1. SnSi₅N₈ (I4̄, No. 82): GGA-PBEsol cell volume 292.3 Å³, number of formula units Z 2
2. Mg6Se5S (C2/m): r²SCAN cell volume (Z = 2) 477.6 Å³
3. CsAgAu₂Se₂ (C2/m, No. 12): r2SCAN+rVV10 cell volume (Z = 2) 356.0 Å³
4. AlB2-type yttrium disilicide: PET-MAD-S 1.6 (machine-learned potential) cell volume 57.55 Å³, number of formula units Z 1
5. Sc6TiV3Ag2 (I4mm): GGA-PBEsol (remark: not the ground state; doubtful) cell volume (24 atoms) 453.1 Å³
6. Ru4AlGe3 (Im-3m): GGA-PBEsol cell volume 213.3 Å³, number of atoms in the cell 16
7. CoAu₂F₈ (P2₁/c, No. 14): PBE+U cell volume (Z = 2) 340.1 Å³
8. Ba₃Zr₂S₇ (P4₂/mnm, No. 136): SCAN cell volume (Z = 4) 1290 Å³
9. zinc blende beryllium monosulfide (F4̄3m, No. 216): GGA-PBEsol cell volume (Z = 4) 113.4 Å³
10. InAlPAs (R3m, No. 160): PET-OMat-S (machine-learned potential) cell volume (hexagonal axes) 298.9 Å³, number of atoms in the cell 12, volume per atom 24.91 Å³
11. SiHfO₄ (P4/nbm, No. 125): PET-OMat-S (machine-learned potential) cell volume 117.2 Å³, number of formula units Z 2
12. tantalum monohydride (TaH) (Cccm, No. 66): r²SCAN cell volume 163.4 Å³, number of atoms in the cell 16
13. AgPbSi (P6₃/mmc, No. 194): r²SCAN cell volume 130.6 Å³, number of formula units Z 2
14. YRhH₆ (R3̄m, No. 166): TPSS cell volume (hexagonal axes) 194.4 Å³, number of atoms in the cell 24
15. Sr₅Ge₃ (I4/mcm, No. 140): r²SCAN cell volume 1052 Å³, number of formula units Z 4
16. Rb₂Te₅ (Cmcm, No. 63): r2SCAN+rVV10 cell volume 1084 Å³, number of atoms in the cell 28